Simulation summary

When orthorhombic CsTl$_2$F$_3$ (Pmc2$_1$) is calculated with r2SCAN+rVV10, the energy above hull is 35 meV/atom, the cohesive energy is 3.56 eV/atom, the density is 7.15 g/cm³ and the formation energy with spin-orbit coupling is -2.147 eV/atom.
When monoclinic Rb$_2$Li$_2$HfS$_4$ (C2/m) is calculated with DFT (r2SCAN), the energy above hull is 9 meV/atom, the cohesive energy is 4.19 eV/atom, the density is 4.01 g/cm³ and the formation energy with spin-orbit coupling is -1.649 eV/atom.
We ran r2SCAN+U on monoclinic LaTiSiO$_5$ (C2/c) and found that its energy above hull is 0.0 meV/atom and its density is 4.91 g/cm³.
We ran DFT (r2SCAN) on monoclinic KLiSiP$_2$ (C2/m) and found that its energy above hull is 51 meV/atom, its cohesive energy is 3.34 eV/atom and its density is 2.04 g/cm³.
We ran r2SCAN+rVV10 on CsLaPo2 (R-3m) and found that its energy above hull is 0.0 meV/atom, its cohesive energy is 3.98 eV/atom, its density is 6.32 g/cm³ and its formation energy with spin-orbit coupling is -1.411 eV/atom.
When tetragonal WOCl$_4$ (I4) is calculated with r2SCAN+rVV10, the energy above hull is 0.0 meV/atom, the cohesive energy is 4.19 eV/atom, the density is 4.09 g/cm³ and the formation energy with spin-orbit coupling is -1.430 eV/atom. As measured, WOCl4 (I4) has a density of 3.95 g/cm³ (tetragonal) and a formation enthalpy of -671.1 kJ/mol (tetragonal, 298 K).
When orthorhombic CsTl$_2$F$_7$ (Cmmm) is calculated with DFT (r2SCAN), the energy above hull is 0.0 meV/atom, the cohesive energy is 3.36 eV/atom, the density is 6.44 g/cm³ and the formation energy with spin-orbit coupling is -2.237 eV/atom.
We ran DFT (r2SCAN) on tetragonal KSr$_2$Ta$_3$O$_{10}$ (P4/mmm) and found that its energy above hull is 32 meV/atom, its cohesive energy is 6.72 eV/atom, its density is 6.51 g/cm³ and its formation energy with spin-orbit coupling is -3.170 eV/atom.
When rhombohedral RbIF$_6$ (R$\bar{3}$) is calculated with DFT (r2SCAN), the energy above hull is 9 meV/atom, the cohesive energy is 2.94 eV/atom, the density is 4.02 g/cm³ and the formation energy with spin-orbit coupling is -2.017 eV/atom.
When C28H20Cl8N4O10 (P-1) is calculated with r2SCAN+rVV10, the energy above hull is 459 meV/atom, the cohesive energy is 4.73 eV/atom and the density is 1.75 g/cm³.
We ran r2SCAN+rVV10 on triclinic IrTe$_7$Br$_7$ (P$\bar{1}$) and found that its energy above hull is 4 meV/atom, its cohesive energy is 2.71 eV/atom, its density is 5.83 g/cm³ and its formation energy with spin-orbit coupling is -0.330 eV/atom.
When orthorhombic CuInS$_2$ (Pna2$_1$) is calculated with DFT (r2SCAN), the energy above hull is 0.0 meV/atom, the cohesive energy is 3.69 eV/atom and the density is 4.74 g/cm³. Experiment gives CuInS2 (chalcopyrite, I-42d) a density of 4.74 g/cm³ (298 K).
We ran DFT (r2SCAN) on orthorhombic LiHf(CO$_3$)(PO$_4$) (Pmn2$_1$) and found that its energy above hull is 56 meV/atom, its cohesive energy is 6.06 eV/atom, its density is 3.10 g/cm³ and its formation energy with spin-orbit coupling is -2.527 eV/atom.
When cubic Gd$_3$Au$_3$Sb$_4$ (I$\bar{4}$3d) is calculated with r2SCAN+rVV10, the energy above hull is 0.0 meV/atom, the cohesive energy is 4.48 eV/atom, the density is 10.59 g/cm³ and the formation energy with spin-orbit coupling is -0.950 eV/atom.
We ran r2SCAN+rVV10 on triclinic C$_{26}$H$_{34}$N$_4$O$_6$S$_2$ (P$\bar{1}$) and found that its energy above hull is 153 meV/atom, its cohesive energy is 4.73 eV/atom and its density is 1.43 g/cm³.
When Pb2UF8 (I4/mmm) is calculated with r2SCAN+U, the energy above hull is 60 meV/atom and the density is 6.71 g/cm³.